Simulation summary

r2SCAN+rVV10 shifted to the HSE06 gap run on Ba2S4Si in P2_1/m finished: refractive index n (λ → ∞) = 2.16, electronic contribution to the dielectric constant = 4.69, refractive index n (λ = 589 nm) = 2.24, optical anisotropy Δn in the long-wavelength limit = 0.038, birefringence (λ = 589 nm) = 0.041, νd = 22
r2SCAN shifted to the HSE06 gap + SOC run on PtGeAs in Pbca finished: refractive index n (λ → ∞) = 5.17, electronic contribution to the dielectric constant = 26.8, refractive index n (λ = 589 nm) = 4.45, optical anisotropy Δn in the long-wavelength limit = 0.470, birefringence (λ = 589 nm) = 0.050, direct optical absorption onset E_onset at 1 μm⁻¹ = 0.80 eV
r2SCAN shifted to the HSE06 gap run on AcO7RbTa2 in P4/mmm finished: refractive index n (λ → ∞) = 1.93, electronic contribution to the dielectric constant = 3.72, refractive index n (λ = 589 nm) = 1.96, optical anisotropy Δn in the long-wavelength limit = 0.051, birefringence (λ = 589 nm) = 0.050, νd = 40
r2SCAN+rVV10 shifted to the HSE06 gap run on NaCdPuCl6 in P-31c finished: refractive index n (λ → ∞) = 1.70, electronic contribution to the dielectric constant = 2.88, refractive index n (λ = 589 nm) = 1.72, optical anisotropy Δn in the long-wavelength limit = 0.033, birefringence (λ = 589 nm) = 0.035, νd = 51
r2SCAN+rVV10 shifted to the HSE06 gap run on Cl8Li2PbTc in P-1 finished: refractive index n (λ → ∞) = 2.02, electronic contribution to the dielectric constant = 4.07, refractive index n (λ = 589 nm) = 2.16, optical anisotropy Δn in the long-wavelength limit = 0.161, birefringence (λ = 589 nm) = 0.292, direct optical absorption onset E_onset at 1 μm⁻¹ = 2.67 eV
r2SCAN+U shifted to the HSE06 gap run on MnO4S in Pmn2_1 finished: refractive index n (λ → ∞) = 1.69, electronic contribution to the dielectric constant = 2.86, refractive index n (λ = 589 nm) = 1.71, optical anisotropy Δn in the long-wavelength limit = 0.020, birefringence (λ = 589 nm) = 0.020, νd = 68
r2SCAN+U+rVV10 shifted to the HSE06 gap run on BaCrSn2Cl8 in P-1 finished: refractive index n (λ → ∞) = 1.88, electronic contribution to the dielectric constant = 3.53, refractive index n (λ = 589 nm) = 1.93, optical anisotropy Δn in the long-wavelength limit = 0.047, birefringence (λ = 589 nm) = 0.050, νd = 26
r2SCAN+U shifted to the HSE06 gap run on Cu3F10Fr2Ni in P-1 finished: refractive index n (λ → ∞) = 1.55, electronic contribution to the dielectric constant = 2.41, refractive index n (λ = 589 nm) = 1.57, optical anisotropy Δn in the long-wavelength limit = 0.044, birefringence (λ = 589 nm) = 0.052, νd = 51